crystal & space group & theory & result \\
\hline
P63/mmc Mg(0001) on P213 CoSi(111) & - & r²SCAN+rVV10 & work of separation 2.55 J/m²; shortest nearest-neighbor distance across the interface 2.52 Å; CPD -1.24 eV \\
ZrCoGe & Pnma, #62 & DFT (PBEsol) & DOS near EF (about ±0.4 eV) 0.722 states/eV per atom \\